Calculated properties

Crystal  Symmetry  Functional  Maximum local spin magnetic moment μ_spin within a sphere [μB]  Energy by which the best altermagnetic configuration is favored over the best non-altermagnetic one [meV per magnetic atom]
Bi2CoO6Pd  P21/c, No. 14  r²SCAN+U  2.55  -5.8